PET-MAD-S 1.6 (machine-learned potential) run on titanium(IV) oxide (TiO2) (space group #62) finished: unit-cell volume = 191.6 Å³, number of formula units Z = 4
MACE-MPA-0 (machine-learned potential) run on TiHf2NbO8 (space group #47) finished: unit cell volume (Z = 1) = 145.9 Å³
r²SCAN+U run on trinickel tellurate (Ni3TeO6) (space group #14) finished: unit cell volume = 206.8 Å³, number of atoms in the cell = 20
MACE-MPA-0 (machine-learned potential) run on ZrSnGeSiO8 (space group #82) finished: volume of the unit cell (24 atoms) = 254.0 Å³, volume per atom = 10.58 Å³
r2SCAN run on Rb2ZrBr3Cl3 (space group #42) finished: unit cell volume (36 atoms) = 1159 Å³, volume per atom = 32.19 Å³
PBEsol run on Y5InN6 (space group #10) finished: volume of the conventional unit cell (Z = 1) = 168.5 Å³, volume per atom = 14.04 Å³
r2SCAN run on GaGeInO4 (space group #160) finished: cell volume V (hexagonal axes, 21 atoms) = 278.0 Å³, volume per atom = 13.24 Å³
PBEsol run on SnSi5C3Ge3 (space group #156) finished: volume of the unit cell (Z = 1) = 180.6 Å³
r²SCAN+rVV10 run on V2Mo5 (space group C2/m) finished: cell volume V = 207.2 Å³, number of atoms in the cell = 14
Stillinger-Weber (force field) run on CdZn5Se6 (space group #160) finished: unit cell volume (hexagonal axes) = 847.5 Å³, number of atoms in the cell = 36, volume per atom = 23.54 Å³
PET-OMat-S (machine-learned potential) run on AgHgF3 (space group Pm-3m) finished: conventional cell volume = 93.61 Å³, number of atoms in the cell = 5
PBE run on U2Al3C4 (space group #194) finished: conventional cell volume (Z = 2) = 234.2 Å³
r²SCAN+D3(BJ) run on niobium(IV) sulfide (NbS2) (space group #160) finished: unit-cell volume (hexagonal axes) = 345.5 Å³, number of atoms in the cell = 18
PBEsol run on InSnBi (space group Cm) finished: cell volume V (6 atoms) = 181.9 Å³
r2SCAN run on Sc2Zn3Al3 (space group #6) finished: cell volume V = 132.9 Å³, number of formula units Z = 1
r2SCAN run on MgTi2CSn (space group P4/mmm) finished: unit cell volume (Z = 1) = 78.20 Å³
PBEsol run on CuTiN2 (space group #194) finished: cell volume = 75.34 Å³, number of atoms in the cell = 8, volume per atom = 9.418 Å³
MACE-MPA-0 (machine-learned potential) run on Hf5ZrVSb2 (space group Amm2) finished: unit-cell volume (Z = 2) = 382.5 Å³
HSE06 run on YMn3Ga4O12 (space group #204) (remark: not the ground state) finished: conventional cell volume = 396.7 Å³, number of formula units Z = 2
r²SCAN+D4 run on ScNi (space group #221) finished: unit cell volume = 30.88 Å³, number of formula units Z = 1
PBEsol run on ScGa2N3 (space group #156) finished: volume of the conventional unit cell (Z = 1) = 74.75 Å³
r2SCAN run on Pt8Zn (space group #139) finished: unit cell volume = 271.1 Å³, number of atoms in the cell = 18
r²SCANh run on willemite (zinc orthosilicate) finished: unit cell volume (hexagonal axes) = 1555 Å³, number of formula units Z = 18
PBE run on TiLuSc2O6 (space group #155) finished: volume of the unit cell (hexagonal axes, Z = 3) = 371.8 Å³, volume per atom = 12.39 Å³
rVV10 run on NbSnS4 (space group #187) finished: cell volume (6 atoms) = 129.1 Å³
MACE-MPA-0 (machine-learned potential) run on VTl2F4 (space group #139) (remark: doubtful: it relaxed to a cell whose proportions differ from the given one's by over 8%) finished: unit cell volume (14 atoms) = 258.5 Å³, volume per atom = 18.46 Å³
rev-vdW-DF2 run on 1T-PtSe2 (space group P-3m1) finished: volume of the conventional unit cell (Z = 1) = 61.68 Å³
HSE06 run on PdNi7 (space group #187) (remark: doubtful: the cell isn't fully relaxed) finished: unit cell volume (Z = 1) = 98.96 Å³
PET-MAD-S 1.6 (machine-learned potential) run on Si7C (space group Pmm2) finished: cell volume (Z = 1) = 137.9 Å³
r²SCAN+rVV10 run on ordered InBr2I0.5Cl0.5 (space group #8) finished: cell volume = 507.3 Å³, number of atoms in the cell = 16
MACE-MPA-0 (machine-learned potential) run on SnCo3Ge2 (space group #191) finished: unit cell volume = 87.48 Å³, number of formula units Z = 1
PBEsol run on TiPdSi2 (space group #26) finished: unit cell volume = 115.7 Å³, number of atoms in the cell = 8